* K₅V₃Cl₁₂ (P6̄2m): r2SCAN+U+rVV10 nearest neighbours (V–Cl) 2.44 Å, nearest neighbours (K–Cl) 3.05 Å
* SrRh₆SiAs₃(101̄0) (P6̄m2), terminated by 2 As over Rh: DFT (r2SCAN) work function 4.35 eV
* CaAl2As2O7 (R32): DFT (r2SCAN) largest shear thickness coupling k2 1.8 %, largest clamped film e31f 0.34 C/m², largest harvesting figure 1.6 GPa
* Ca₃MgNi₂(201) (C2/m), terminated by Ca over Ca and Ni: r2SCAN+rVV10 work function 2.75 eV
* CsNb(PO₄)₂ (C2/m): DFT (r2SCAN) computed least direct gap 3.27 eV
* Ce₂Se₂BrCl (P4̄m2), [001] axis strained uniaxially by +1%: OFR2 spin polarisation near the Fermi level 99.79 %, largest spin moment on one atom 0.936 μB, energy relative to the unstrained cell 0.671 meV/atom, uniaxial stress, positive in tension 1.133 GPa
* SrIr₂Al₃ (Cmcm): DFT (r2SCAN) volume 19.0 Å³/atom
* hexagonal Ti(0001) on top of rhombohedral YOF(0001): r2SCAN+rVV10 shortest distance across 2.10 Å, interface dipole 2.20 eV